Crystal; Space group; Method; Result
Sr2Rh3Ir; R-3m; r2SCAN; "interband ε2 at 3 eV 9.4; interband ε2 at 5 eV 6.2"
orthorhombic Sc₃InB₄; Pmmm; r2SCAN; "interband ε2 at 3 eV 11; interband ε2 at 5 eV 8.8"
Y2Ag3; I4/mmm; r2SCAN; "interband ε2 at 0.5 eV 62; interband ε2 at 0.75 eV 38; interband ε2 at 1 eV 13; interband ε2 at 1.25 eV 14; interband ε2 at 1.5 eV 17; interband ε2 at 2 eV 12"
rhombohedral Ba₂Sr₂Mg₃; R3̄m; r2SCAN; "interband ε2 at 3 eV 5.7; interband ε2 at 5 eV 1.6"
tetragonal SrYGa₄; I4̄m2; r2SCAN; "interband ε2 at 3 eV 13; interband ε2 at 5 eV 8.0"
tetragonal SrCa₄Mg₅; P4/mmm; r2SCAN; "interband ε2 at 3 eV 5.0; interband ε2 at 5 eV 1.8"
monoclinic Sr₃Cu₂Au₄; C2/m; r2SCAN; "interband ε2 at 3 eV 6.9; interband ε2 at 5 eV 4.0"
TiAl14; P42/mnm; r2SCAN; "interband ε2 at 0.5 eV 234; interband ε2 at 0.75 eV 146; interband ε2 at 1 eV 115; interband ε2 at 1.25 eV 87; interband ε2 at 1.5 eV 63; interband ε2 at 2 eV 39"